Computed values

When PbTiV₂O₈ [#9] is calculated with r2SCAN, the convex hull distance ΔE_hull is 0.0 meV/atom, the cohesive energy of the solid is 5.87 eV per atom, the density is 4.61 g/cc and the formation enthalpy with spin-orbit coupling is -2.538 eV per atom.

We ran r2SCAN on ScRhP [#62] and found that its total magnetic moment per atom is 0.0 μB per atom.

When SrAl2S4 [I422] is calculated with PBEsol+SOC, the minimum optical phonon frequency ω_min at the Γ point (imaginary modes negative) is 61.64 1/cm.

We ran r2SCAN on Ag2SnTe2S [Cmc21] and found that its density is 5.70 g/cc, its E_compound − E_competing phases is 40 meV/atom and its cohesive energy of the solid is 2.93 eV per atom.